Calculated properties

r2SCAN+rVV10 gives monoclinic zirconium trisulphide (P21/m) (remark: the highest polar mode's) a TO(Γ) frequency of 529 cm-1.
revPBE predicts that rock-salt lithium bromide (Fm-3m) has a TO(Γ) frequency of 113 cm-1. Measurements on LiBr (Fm-3m) find a zone-centre TO phonon of 170.9 cm⁻¹ (300 K).
r2SCAN+U predicts that layered LiCoO2 (R-3m) (remark: the highest polar mode's) has a TO(Γ) frequency of 616 cm-1.
r2SCAN+rVV10 gives α-molybdic anhydride (Pnma) (remark: the highest polar mode's) a TO(Γ) frequency of 1049 cm-1.
BLYP gives LHO pyrochlore (remark: the highest polar mode's) a TO(Γ) frequency of 463 cm-1.
B3LYP predicts that NaI (Fm-3m) has a TO(Γ) frequency of 90.9 cm-1. Measurements on it find a zone-centre TO phonon of 117 cm⁻¹ (infrared reflectivity oscillator fit).